r²SCAN gives Sc5NiAg4 in #123 a unit-cell volume (Z = 1) of 190.5 Å³. SevenNet-l3i5 (machine-learned potential) predicts that LaGdCuO4 in #63 has a volume of the conventional unit cell of 388.2 Å³ and a number of atoms in the cell of 28.